Simulation summary

Fe2CoNiB4 [Amm2] (-1% biaxial strain in the (010) plane) was studied in PBEsol+DMFT, where its Sommerfeld coefficient γ equals 37.440 mJ/(mol K²).

HfTiZnN [Cmcm] was studied in PBEsol+DMFT, where its Sommerfeld coefficient γ equals 5.044 mJ/(mol K²).

BaCoCu2 [R-3m] was studied in PBEsol+DMFT, where its Sommerfeld coefficient γ equals 38.456 mJ/(mol K²).

Within PBEsol+DMFT, Co4Zn [I4/m] (at 4 GPa) is found to have a Sommerfeld coefficient γ of 61.10 mJ/(mol K²).